First-principles data

r2SCAN+rVV10 gives C28H30MnN6O8S2 in P-1, #2 an E_VBM − E_VBM(opposite spin) of 1.48 eV and a conduction band edge splitting ΔE_c between spin channels of 0.00 eV.
r2SCAN+rVV10 predicts that Rb3Np2PuS6 in C2/m, #12 has an E_VBM − E_VBM(opposite spin) of 2.11 eV and a conduction band edge splitting ΔE_c between spin channels of 0.59 eV.